DFT results

When tetragonal La₂O₂P₂RhRu in P-4m2 is calculated with r2SCAN meta-GGA, the C11 is 246 GPa, the C12 is 94.4 GPa, the C13 is 69.2 GPa, the C33 is 140 GPa, the C44 is 43.0 GPa and the C66 is 112 GPa.
When triclinic Nb₂Ta₅Ti₅ in P-1 is calculated with r2SCAN meta-GGA, the C44 is 46.5 GPa, the C55 is 33.8 GPa, the C66 is 41.3 GPa, the C14 is 4.6 GPa, the C15 is -4.1 GPa and the C16 is 2.9 GPa.